First-principles data

Calculations on BaMg$_3$In$_2$ [P6$_3$/mmc, hexagonal] with DFT-r2SCAN yield a mean Bader basin volume (Ba) of 32.0 Å³, a mean Bader basin volume (Mg) of 11.2 Å³ and a mean Bader basin volume (In) of 54.0 Å³.

Calculations on La7SnCl12 [R-3] with r²SCAN+rVV10 yield a mean Bader basin volume (La) of 23.1 Å³, a mean Bader basin volume (Sn) of 41.3 Å³ and a mean Bader basin volume (Cl) of 31.5 Å³.

With DFT-r2SCAN, we obtain for TbGa$_6$ [P4/nbm, tetragonal] a mean Bader basin volume (Tb) of 18.4 Å³ and a mean Bader basin volume (Ga) of 19.0 Å³.

With DFT-r2SCAN, we obtain for Fe$_4$RhPd$_4$ [I4/mmm, tetragonal] a mean Bader basin volume (Fe) of 11.5 Å³, a mean Bader basin volume (Rh) of 15.7 Å³ and a mean Bader basin volume (Pd) of 15.7 Å³.

Calculations on La$_2$Sc$_2$Sb$_2$P [I4/mmm, tetragonal] with r²SCAN+rVV10 yield a mean Bader basin volume (La) of 27.1 Å³, a mean Bader basin volume (Sc) of 12.0 Å³, a mean Bader basin volume (Sb) of 44.9 Å³ and a mean Bader basin volume (P) of 25.0 Å³.

Calculations on Zr$_5$GeBi$_3$ [P6$_3$/mcm, hexagonal] with DFT-r2SCAN yield a mean Bader basin volume (Zr) of 17.2 Å³, a mean Bader basin volume (Ge) of 22.5 Å³ and a mean Bader basin volume (Bi) of 31.0 Å³.

With r²SCAN+rVV10, we obtain for niobium tetraiodide (NbI$_4$) [Cmc2$_1$, orthorhombic] a mean Bader basin volume (Nb) of 15.0 Å³ and a mean Bader basin volume (I) of 41.4 Å³.

Calculations on Sn2SbTe [R-3m] with r²SCAN+rVV10 yield a mean Bader basin volume (Sn) of 25.4 Å³, a mean Bader basin volume (Sb) of 32.4 Å³ and a mean Bader basin volume (Te) of 35.6 Å³.

Calculations on Co2VO3(PO4) [Cm] with r²SCAN+U yield a mean Bader basin volume (Co) of 9.9 Å³, a mean Bader basin volume (V) of 6.9 Å³, a mean Bader basin volume (P) of 2.7 Å³ and a mean Bader basin volume (O) of 13.7 Å³.

Calculations on Hg$_3$GeTe$_2$F$_6$ [C2/m, monoclinic] with r²SCAN+rVV10 yield a mean Bader basin volume (Hg) of 25.7 Å³, a mean Bader basin volume (Ge) of 5.5 Å³, a mean Bader basin volume (Te) of 31.1 Å³ and a mean Bader basin volume (F) of 14.6 Å³.

With r²SCAN+rVV10, we obtain for La$_4$GaSeS$_2$ [P2/m, monoclinic] a mean Bader basin volume (La) of 23.6 Å³, a mean Bader basin volume (Ga) of 34.6 Å³, a mean Bader basin volume (Se) of 32.5 Å³ and a mean Bader basin volume (S) of 29.0 Å³.

Calculations on TlAu(IO$_3$)$_4$ [C2, monoclinic] with DFT-r2SCAN yield a mean Bader basin volume (Tl) of 28.6 Å³, a mean Bader basin volume (Au) of 19.2 Å³, a mean Bader basin volume (I) of 16.9 Å³ and a mean Bader basin volume (O) of 15.4 Å³.

Calculations on ordered Sn$_{0.5}$Ge$_{0.5}$Se$_2$ [P$\bar{4}$2c, tetragonal] with r²SCAN+rVV10 yield a mean Bader basin volume (Sn) of 21.1 Å³, a mean Bader basin volume (Ge) of 15.6 Å³ and a mean Bader basin volume (Se) of 33.6 Å³.

With DFT-r2SCAN, we obtain for Ru2PtGa4 [I4/mmm] a mean Bader basin volume (Ru) of 17.8 Å³, a mean Bader basin volume (Pt) of 19.6 Å³ and a mean Bader basin volume (Ga) of 12.8 Å³.

With DFT-r2SCAN, we obtain for MgTi$_2$Al$_2$ [P4/mbm, tetragonal] a mean Bader basin volume (Mg) of 7.3 Å³, a mean Bader basin volume (Ti) of 14.8 Å³ and a mean Bader basin volume (Al) of 25.1 Å³.

With DFT-r2SCAN, we obtain for W$_3$Cr$_2$ [P4/mmm, tetragonal] a mean Bader basin volume (W) of 16.3 Å³ and a mean Bader basin volume (Cr) of 10.9 Å³.

Calculations on CrIr$_4$Ga$_3$ [P4/mmm, tetragonal] with DFT-r2SCAN yield a mean Bader basin volume (Cr) of 9.1 Å³, a mean Bader basin volume (Ir) of 18.0 Å³ and a mean Bader basin volume (Ga) of 9.8 Å³.

Calculations on monoclinic silver dimolybdate [P2$_1$/c, monoclinic] with DFT-r2SCAN yield a mean Bader basin volume (Ag) of 18.5 Å³, a mean Bader basin volume (Mo) of 9.2 Å³ and a mean Bader basin volume (O) of 13.3 Å³.

With DFT-r2SCAN, we obtain for La6CoGa2 [P-62m] a mean Bader basin volume (La) of 28.0 Å³, a mean Bader basin volume (Co) of 22.9 Å³ and a mean Bader basin volume (Ga) of 32.7 Å³.

Calculations on Ba$_4$SbAsI$_2$ [P2/m, monoclinic] with r²SCAN+rVV10 yield a mean Bader basin volume (Ba) of 31.0 Å³, a mean Bader basin volume (Sb) of 57.9 Å³, a mean Bader basin volume (As) of 49.9 Å³ and a mean Bader basin volume (I) of 57.1 Å³.

With r²SCAN+rVV10, we obtain for RbSbSe$_2$ [P$\bar{1}$, triclinic] a mean Bader basin volume (Rb) of 27.5 Å³, a mean Bader basin volume (Sb) of 28.3 Å³ and a mean Bader basin volume (Se) of 37.1 Å³.

Calculations on Pd$_3$Zn$_4$ [Immm, orthorhombic] with DFT-r2SCAN yield a mean Bader basin volume (Pd) of 16.9 Å³ and a mean Bader basin volume (Zn) of 11.7 Å³.

Calculations on K2AcSbTe4 [P2/m] with r²SCAN+rVV10 yield a mean Bader basin volume (K) of 23.0 Å³, a mean Bader basin volume (Ac) of 27.4 Å³, a mean Bader basin volume (Sb) of 26.4 Å³ and a mean Bader basin volume (Te) of 51.4 Å³.

Calculations on La$_3$Ag$_5$ [Fdd2, orthorhombic] with DFT-r2SCAN yield a mean Bader basin volume (La) of 24.7 Å³ and a mean Bader basin volume (Ag) of 26.4 Å³.